[r2SCAN meta-GGA] lisiguangite (PtCuBiS3): m_e* along c = 0.39 m_0, effective electron mass in the b direction = 0.47 m_0, conduction-band effective mass along a = 1.0 m_0
[r2SCAN+U] monoclinic Fe3MnLi4O8 (C2/m, No. 12): effective electron mass at 21° to the ab-plane normal = 1.6 m_0, effective electron mass in the b direction = 3.2 m_0